Simulation summary

When Ag₂Sn (space group I4/mmm, no. 139) is calculated with DFT-r2SCAN, the minimum silver–tin bond distance d_min is 2.89 Å.
We ran r2SCAN+rVV10 on polonium(II) sulfide (PoS) (space group P1, no. 1) and found that its shortest S–S bond length is 2.08 Å and its minimum polonium–sulfur bond distance d_min is 2.64 Å.
We ran DFT-r2SCAN on Fe₈Co₂Ga (space group C2/m, no. 12) and found that its minimum iron–cobalt bond distance d_min is 2.43 Å, its shortest Fe–Fe bond length is 2.47 Å and its minimum iron–gallium bond distance d_min is 2.53 Å.
When Pd₃BiTe (space group P2/m, no. 10) is calculated with DFT-r2SCAN, the minimum palladium–tellurium bond distance d_min is 2.72 Å and the minimum palladium–bismuth bond distance d_min is 2.74 Å.
We ran r2SCAN+rVV10 on Cs₂SrI₄ (space group C2/m, no. 12) and found that its minimum strontium–iodine bond distance d_min is 3.26 Å and its minimum cesium–iodine bond distance d_min is 3.86 Å.
When Ca2La3Sb3O14 (space group R-3m) is calculated with DFT-r2SCAN, the minimum antimony–oxygen bond distance d_min is 1.95 Å, the minimum calcium–oxygen bond distance d_min is 2.22 Å and the minimum lanthanum–oxygen bond distance d_min is 2.35 Å.
When NH₄(HBr)Br (space group Imm2, no. 44) is calculated with r2SCAN+rVV10, the minimum nitrogen–hydrogen bond distance d_min is 1.03 Å and the minimum hydrogen–bromine bond distance d_min is 1.51 Å.
When Co3OF5 (space group Pmn21) is calculated with r2SCAN+U, the minimum cobalt–oxygen bond distance d_min is 1.74 Å and the minimum cobalt–fluorine bond distance d_min is 2.01 Å.
When CsLiBaI₄ (space group P2₁/m, no. 11) is calculated with r2SCAN+rVV10, the minimum lithium–iodine bond distance d_min is 2.68 Å, the minimum barium–iodine bond distance d_min is 3.44 Å and the minimum cesium–iodine bond distance d_min is 3.74 Å.
We ran DFT-r2SCAN on Li₄MnTi₃S₈ (space group R3̄m, no. 166) and found that its minimum titanium–sulfur bond distance d_min is 2.47 Å, its minimum manganese–sulfur bond distance d_min is 2.52 Å and its minimum lithium–sulfur bond distance d_min is 2.57 Å.
We ran r2SCAN+rVV10 on SrEr₂Se₄ (space group Pnma, no. 62) and found that its minimum erbium–selenium bond distance d_min is 2.77 Å and its minimum strontium–selenium bond distance d_min is 3.18 Å.
We ran DFT-r2SCAN on Ca₃Cr₂H₁₂ (space group P3̄m1, no. 164) and found that its minimum chromium–hydrogen bond distance d_min is 1.70 Å and its minimum calcium–hydrogen bond distance d_min is 2.36 Å.
When MgNi₂As (space group Cmcm, no. 63) is calculated with DFT-r2SCAN, the minimum nickel–arsenic bond distance d_min is 2.32 Å and the minimum magnesium–arsenic bond distance d_min is 2.68 Å.
We ran r2SCAN+rVV10 on K₂Sn₃Br₈ (space group C2/m, no. 12) and found that its minimum tin–bromine bond distance d_min is 2.86 Å and its minimum potassium–bromine bond distance d_min is 3.24 Å.
We ran DFT-r2SCAN on LiCdPuO5 (space group C2/c) and found that its minimum plutonium–oxygen bond distance d_min is 1.83 Å, its minimum lithium–oxygen bond distance d_min is 1.94 Å and its minimum cadmium–oxygen bond distance d_min is 2.09 Å.
When LaZn11Al (space group C2/m) is calculated with DFT-r2SCAN, the shortest Zn–Zn bond length is 2.54 Å, the minimum zinc–aluminum bond distance d_min is 2.61 Å and the minimum lanthanum–zinc bond distance d_min is 3.18 Å.